First-principles data

Compound	Symmetry	Functional	Remark	Result
Na2Li2SrP2	R-3m	PET-MAD-S 1.6 (machine-learned potential)	-	unit cell volume (hexagonal axes) 439.0 Å³; number of atoms in the cell 21; volume per atom 20.90 Å³
In4Al4As3PSb4	R3m	SevenNet-l3i5+D3(BJ) (machine-learned potential)	-	unit cell volume (hexagonal axes, 48 atoms) 1370 Å³
MoCoCdAl9	P-6m2	PET-OMat-S (machine-learned potential)	-	unit cell volume 201.0 Å³; number of atoms in the cell 12
zinc-blende silicon carbide	-	DFT-LDA	-	unit cell volume 81.70 Å³; number of formula units Z 4
CaNiF6	R-3	r2SCAN+U	-	unit cell volume (hexagonal axes) 306.7 Å³; number of atoms in the cell 24
KMgSbCl6	P312	PBEsol+D3	-	unit cell volume 248.2 Å³; number of atoms in the cell 9
NbTiN2	P-3m1	DFT (PBEsol)	-	unit cell volume 40.53 Å³; number of formula units Z 1
CaFeO2	P4/mmm	DFT (PBEsol)	-	unit cell volume 45.08 Å³; number of atoms in the cell 4
Na2ErYS4	P2/m	r2SCAN meta-GGA	-	unit cell volume 179.1 Å³; number of atoms in the cell 8
CsPa2S6	Immm	r2SCAN+rVV10	-	unit cell volume 457.9 Å³; number of formula units Z 2; volume per atom 25.44 Å³
rhombohedral double perovskite La2MnNiO6	-	DFT (PBEsol)	-	unit cell volume (hexagonal axes, 30 atoms) 337.9 Å³
CsLiTlI3	Cmcm	r2SCAN+rVV10	-	unit cell volume 1017 Å³; number of formula units Z 4
CaMnCl6	C2	r2SCAN+U+rVV10	-	unit cell volume (16 atoms) 413.3 Å³
CaNb2B6	P6/mmm	DFT (PBE)	-	unit cell volume 88.56 Å³; number of formula units Z 1
Sr4La5C18	C2/m	r2SCAN meta-GGA	-	unit cell volume 955.3 Å³; number of atoms in the cell 54
K3Na3Cd3Sn2PbS12	C2	r2SCAN meta-GGA	-	unit cell volume (Z = 2) 1295 Å³
CsCl-type RhIn	Pm-3m	DFT (PBEsol)	-	unit cell volume 32.47 Å³; number of formula units Z 1
Ga4N2PAs	Cm	DFT (PBEsol)	-	unit cell volume 256.9 Å³; number of atoms in the cell 16
Li13Sn5	P-3m1	DFT (PBEsol)	-	unit cell volume 315.3 Å³; number of atoms in the cell 18; volume per atom 17.52 Å³
scandium niobate	C2/m	DFT-LDA	-	unit cell volume (Z = 4) 314.2 Å³
CaMnOS	Cmc21	DFT (PBEsol)	not the ground state	unit cell volume 284.4 Å³; number of atoms in the cell 16
LiAlGeSe4	I222	r2SCAN+rVV10	-	unit cell volume (Z = 2) 354.5 Å³; volume per atom 25.32 Å³
TaWMo4	Cmmm	HSE12s	-	unit cell volume (12 atoms) 189.4 Å³; volume per atom 15.78 Å³
LaFe2Ga	P63/mmc	optPBE-vdW	doubtful	unit cell volume 155.4 Å³; number of atoms in the cell 8